Computed values

Within r²SCAN+U, BiMg₃₀NiO₃₂ (Pmmm) is found to have an opposite-spin valence band edge below the VBM of 0.84 eV and an energy of the other spin channel's band edge above the conduction band minimum of 0.01 eV.
Within r²SCAN+U, Ti₅O₉ (P1) is found to have an opposite-spin valence band edge below the VBM of 2.78 eV and an energy of the other spin channel's band edge above the conduction band minimum of 0.14 eV.
AcAl2AmO6 (P42/ncm) was studied in DFT (r2SCAN), where its opposite-spin valence band edge below the VBM equals 1.72 eV and its energy of the other spin channel's band edge above the conduction band minimum equals 2.79 eV.
Within r²SCAN+rVV10, Rb₃CmBr₆ (P2₁/c) is found to have an opposite-spin valence band edge below the VBM of 0.30 eV and an energy of the other spin channel's band edge above the conduction band minimum of 1.06 eV.
Cs₂LiNp₃S₈ (P1) was studied in r²SCAN+rVV10, where its opposite-spin valence band edge below the VBM equals 0.73 eV and its energy of the other spin channel's band edge above the conduction band minimum equals 1.07 eV.
Within r²SCAN+rVV10, GdBr₂F (P6₃/mmc) is found to have an opposite-spin valence band edge below the VBM of 0.03 eV and an energy of the other spin channel's band edge above the conduction band minimum of 0.68 eV.
WF5 (C2/c) was studied in r²SCAN+U+rVV10, where its opposite-spin valence band edge below the VBM equals 3.13 eV and its energy of the other spin channel's band edge above the conduction band minimum equals 0.48 eV.
Ba₄YPu₃O₁₂ (P1̄) was studied in r²SCAN+U, where its opposite-spin valence band edge below the VBM equals 0.08 eV and its energy of the other spin channel's band edge above the conduction band minimum equals 0.42 eV.
RaMnF₆ (R3̄m) was studied in r²SCAN+U, where its opposite-spin valence band edge below the VBM equals 0.10 eV and its energy of the other spin channel's band edge above the conduction band minimum equals 0.70 eV.
Within r²SCAN+U, PbIn₂CrF₈ (P1̄) is found to have an opposite-spin valence band edge below the VBM of 0.87 eV and an energy of the other spin channel's band edge above the conduction band minimum of 0.25 eV.
C₁₈H₁₈Eu₂N₂O₂₂ (P1̄) was studied in r²SCAN+rVV10, where its opposite-spin valence band edge below the VBM equals 0.13 eV and its energy of the other spin channel's band edge above the conduction band minimum equals 2.51 eV.
Within r²SCAN+U, KLiWF₆ (C2/c) is found to have an opposite-spin valence band edge below the VBM of 3.67 eV and an energy of the other spin channel's band edge above the conduction band minimum of 1.01 eV.
Within r²SCAN+U, NaCeSn₂Cl₈ (P1̄) is found to have an opposite-spin valence band edge below the VBM of 0.59 eV and an energy of the other spin channel's band edge above the conduction band minimum of 0.80 eV.
Tl₃Ac₂PuSe₆ (C2/m) was studied in r²SCAN+rVV10, where its opposite-spin valence band edge below the VBM equals 0.19 eV and its energy of the other spin channel's band edge above the conduction band minimum equals 0.94 eV.
Within DFT (r2SCAN), Gd₃Sb₅O₁₂ (I4̄3m) is found to have an opposite-spin valence band edge below the VBM of 0.01 eV and an energy of the other spin channel's band edge above the conduction band minimum of 0.01 eV.
Within DFT (r2SCAN), AgSn₄(PO₄)₆ (P1̄) is found to have an opposite-spin valence band edge below the VBM of 0.08 eV and an energy of the other spin channel's band edge above the conduction band minimum of 4.02 eV.
Within r²SCAN+U, CuTi₃V₂(PO₄)₆ (P1) is found to have an opposite-spin valence band edge below the VBM of 1.12 eV and an energy of the other spin channel's band edge above the conduction band minimum of 0.49 eV.
Within r²SCAN+U+rVV10, NaMnBr₅ (P1̄) is found to have an opposite-spin valence band edge below the VBM of 0.05 eV and an energy of the other spin channel's band edge above the conduction band minimum of 2.65 eV.
Mg₂ZnNpO₆ (R3) was studied in r²SCAN+U, where its opposite-spin valence band edge below the VBM equals 0.12 eV and its energy of the other spin channel's band edge above the conduction band minimum equals 0.24 eV.
Within r²SCAN+rVV10, Tl3La2CeTe6 (C2/m) is found to have an opposite-spin valence band edge below the VBM of 0.01 eV and an energy of the other spin channel's band edge above the conduction band minimum of 0.23 eV.
Within r²SCAN+U+rVV10, CrH₂Cl₆ (C2/c) is found to have an opposite-spin valence band edge below the VBM of 0.39 eV and an energy of the other spin channel's band edge above the conduction band minimum of 2.25 eV.
C₁₄H₁₆CuN₆S₂ (Cmc2₁) was studied in r²SCAN+rVV10, where its opposite-spin valence band edge below the VBM equals 0.07 eV and its energy of the other spin channel's band edge above the conduction band minimum equals 1.84 eV.
CsErMnCl₆ (P312) was studied in r²SCAN+U+rVV10, where its opposite-spin valence band edge below the VBM equals 1.05 eV and its energy of the other spin channel's band edge above the conduction band minimum equals 0.11 eV.
V(SO₄)F (P1̄) was studied in r²SCAN+U, where its opposite-spin valence band edge below the VBM equals 1.77 eV and its energy of the other spin channel's band edge above the conduction band minimum equals 1.27 eV.